Formula; Symmetry; Method; Remark; Result
Co2Pt2SnSb; R3m; SCAN; another spin order may be lower; total magnetic moment 4.11 μB per formula unit
Pd3Cd; P63/mmc; r2SCAN; -; total magnetic moment per formula unit 0.00 μB
Li3MgB6C6; P312; r2SCAN; -; net magnetic moment 0.00 μB per formula unit
Tl2SrTe2; R-3m; rev-vdW-DF2; -; total magnetic moment 0.00 μB per formula unit
Fe2Pd5In; P4/mmm; r2SCAN; -; net magnetic moment 7.67 μB/formula unit
TiNb2Mn3; P4/mmm; PBEsol+SOC; -; magnetic moment per formula unit 0.34 μB
Mn2NiAuSb2; R3m; PBEsol; -; magnetic moment 8.89 μB per formula unit
HoSH; P-6m2; WC; another spin order may be lower; net moment per formula unit 4.00 μB
Pt2CoGe; Fmmm; r2SCAN; -; net magnetic moment 0.00 μB/formula unit
Co3SeSn2S; R3m; PBEsol; another spin order may be lower; total magnetic moment per formula unit 0.89 μB
LaInN2; Pna21; HSEsol; -; net magnetic moment 0.00 μB per formula unit
C3H3N3Cl4; C2; r2SCAN; -; magnetic moment 0.00 μB/formula unit
ScRu4Sn3; I4/mmm; r2SCAN; -; net magnetic moment 0.00 μB per formula unit
GaSiTe; P-3m1; r2SCAN; -; net moment per formula unit 0.00 μB
Mg3Pt6CoNi2; C2/m; GAM; "doubtful: it relaxed to a cell whose proportions differ from the given one's by over 8%; another spin order may be lower"; total magnetic moment per formula unit 4.36 μB
Hf4Fe3Pt; Pmmm; r2SCAN; another spin order may be lower; net magnetic moment 1.81 μB/formula unit
SrAl2ThO6; R32; r2SCAN; -; magnetic moment 0.00 μB/formula unit
LaIrAgSn2; P4/nmm; r2SCAN; -; net magnetic moment 0.00 μB/formula unit
BiOsTcO6; P-31c; r2SCAN; -; total spin moment 0.00 μB per formula unit
Ba4HfBi4; P-43n; r²SCAN+rVV10; -; magnetic moment 0.00 μB/formula unit
Ru6CoCu; Pm-3; LAK; "doubtful; another spin order may be lower"; net magnetic moment 6.99 μB/formula unit
Ba2NbSbO6; R3; r2SCAN; -; total magnetic moment per formula unit 0.00 μ_B
Mg2ZnAl3; R-3m; r2SCAN; -; total magnetic moment 0.00 μB per formula unit
CaFe2SiN4; Pmn21; r2SCAN; -; net magnetic moment 0.00 μB/formula unit
HfTiInAl; P4mm; r2SCAN; -; net magnetic moment 0.38 μB per formula unit
CdZnSn2Sb4; I-4; r²SCAN+rVV10; -; total spin moment 0.00 μB/formula unit
Sr2NiO4; Fd-3m; optB88-vdW; -; total magnetic moment 4.00 μB/formula unit
VRuCu2; P4/mmm; r²SCAN+SOC; another spin order may be lower; total magnetic moment per formula unit 0.96 μ_B
Nb4V2Si5; Ibam; r2SCAN; -; magnetic moment 0.00 μB per formula unit
YNi2RhB; P4/mmm; r2SCAN; -; magnetic moment 0.00 μB per formula unit
Sr7Bi3O2; I4/mmm; r²SCAN+rVV10; -; net magnetic moment 0.00 μB/formula unit
Rh8CoNi; P2/m; PBEsol+SOC; another spin order may be lower; total magnetic moment per formula unit 2.73 μ_B